DFT results

formula; space group; functional; result
Ti4W; R-3m, no. 166; optB88-vdW; "conventional cell volume (hexagonal axes, Z = 3) 249.5 Å³; volume per atom 16.63 Å³"
Ta3NbN4O4; P1; r2SCAN; "conventional cell volume (12 atoms) 128.6 Å³; volume per atom 10.72 Å³"
Pd7InSb2; I4/mmm; PBEsol; conventional cell volume (20 atoms) 350.4 Å³
AgRbK2OI2; I4mm, no. 107; r²SCAN+D3(BJ); "conventional cell volume 463.4 Å³; number of atoms in the cell 14"
Pb3Zn3S2Se4; P3m1; HSE06; conventional cell volume (12 atoms) 347.0 Å³
2H-tantalum(IV) sulfide; -; r²SCAN+rVV10; conventional cell volume (Z = 2) 117.0 Å³
CrCo20Sn2B6; Fm-3m, no. 225; r2SCAN; "conventional cell volume 1163 Å³; number of atoms in the cell 116; volume per atom 10.03 Å³"
KLa5Ti5O18; R3, no. 146; r2SCAN; conventional cell volume (hexagonal axes, 87 atoms) 1061 Å³
W2Ru3Ni; Cm, no. 8; HISS; "conventional cell volume 163.9 Å³; number of formula units Z 2"
magnesium metatitanate (MgTiO3); C2/m, no. 12; MACE-MPA-0 (machine-learned potential); conventional cell volume (20 atoms) 217.0 Å³
MnP-type tungsten monophosphide; -; PBE; "conventional cell volume 117.6 Å³; number of atoms in the cell 8"
CdHgZn2Se4; I-4, no. 82; PBEsol; conventional cell volume (16 atoms) 402.8 Å³
Sc2FeAlO6; R3, no. 146; PBEsol; "conventional cell volume (hexagonal axes) 310.4 Å³; number of atoms in the cell 30"
Li2SnWO6; P4/m, no. 83; PET-OMAD-S (machine-learned potential); "conventional cell volume 112.5 Å³; number of formula units Z 1"
Cd4SnSe5; I4/mmm, no. 139; PET-MAD-S 1.6 (machine-learned potential); conventional cell volume (Z = 2) 474.5 Å³
VRh; P4/mmm; PET-OMAD-S (machine-learned potential); conventional cell volume (2 atoms) 26.31 Å³